formula & symmetry & method & result \\
\hline
GdLu(PO₄)₂ & I-4m2 & r2SCAN shifted to the HSE06 gap & zero-frequency electronic refractive index 1.71; optical dielectric constant 2.92; n at 589 nm 1.72; long-wavelength Δn 0.064; birefringence Δn at 589 nm 0.066; Abbe coefficient 90 \\
CdGeAsP (013) surface & I2₁2₁2₁ & r²SCAN & surface ionisation energy 5.05 eV \\
Fe₁₅Ge₈O₃₆ & P-1 & HSE & largest absolute integrated magnetization in any Fe atomic sphere 4.03 μB; largest absolute integrated magnetization in any O atomic sphere 0.15 μB \\
Li₅CrBr₈ & Cmmm & r2SCAN + SOC & spin magnetization μ₀M 0.11 T \\